PBEsol gives Cs3KLi2P2 in Pm (+1.12% shear strain between [001] and [010]) (remark: doubtful) a static permittivity of 15.7.
r²SCAN gives Sb3 Ti2 Zr1 in Pmc21 a log moment slope with log volume of 1.15 and a hydrostatic bulk modulus of 87.1 GPa.
r2SCAN with HSE06 band edges gives a B vacancy defect in B2 Mg1 O5 Sr1 in P21/c (crystallographic site 4e, x/a = 0.18, y/b = 0.09, z/c = 0.43) a transition level above valence band (+2/+1) of 0.50 eV, a transition level below conduction band (+2/+1) of 6.12 eV, a transition level above valence band (+1/0) of 1.74 eV, a transition level below conduction band (+1/0) of 4.88 eV, a transition level above valence band (0/-1) of 2.60 eV and a transition level below conduction band (0/-1) of 4.03 eV.
r2SCAN and r2SCAN+rVV10 predicts that Se4 Si1 Sr2 in P21/m (remark: has imaginary modes) has an electronic permittivity of 5.13, a refractive index of 2.27, a birefringence of 0.027, a reflectance below the gap of 0.150, an electronic polarisability of 26.6 Å³ per formula unit and a highest polar longitudinal frequency of 459 cm-1.
r²SCAN gives As4 Cu4 Sr3 in P-3m1 a density of 5.72 g/cm³, an energy above competing phases of 46 meV/atom, a cohesive energy of 3.70 eV/atom and a states at Fermi level of 0.42 per eV per atom.
r2SCAN+rVV10 gives Sn2 Sr1 in R-3m a bulk modulus of 40 GPa.
r²SCAN gives Ba1 Ca3 Pd8 in P3m1 a mean Bader charge (Ba) of 1.12 e, a mean Bader charge (Ca) of 1.38 e and a mean Bader charge (Pd) of -0.66 e.
LDA gives 2H-tantalum(IV) sulfide in P63/mmc (biaxially strained by +0.5% in the (0001) plane) a density of states within about 0.2 eV of the Fermi level of 0.786 states/eV per atom, an energy relative to the unstrained cell of 0.727 meV/atom and a mean in-plane stress, positive in tension of 1.390 GPa.
r2SCAN+U predicts that Cu2 Ni1 O4 in C2/m has a hole mass (along b) of 2.3 m_e, a hole mass (at 30° from the normal to the ab plane) of 2.5 m_e and a hole mass (at 10° from [10−1]) of 8.3 m_e.
r2SCAN+rVV10 gives CH6N8O5 in P21/m an electrons per atom (filled shells, N 2p) of 2.9 and a band centre from the valence band top (filled shells, N 2p) of -4.68 eV.
r²SCAN predicts that IrAs3 in Im-3 has an energy above hull of 0.0 meV/atom, a cohesive energy of 4.43 eV/atom, a density of 8.97 g/cm³ and a formation energy with spin-orbit coupling of -0.488 eV/atom. When it is measured, the density is 9.12 g/cm³ (skutterudite, 298 K, X-ray density).
HSE06 gives Ca2 Ga1 Ir1 O6 in C2/m a calculated band gap of 1.32 eV.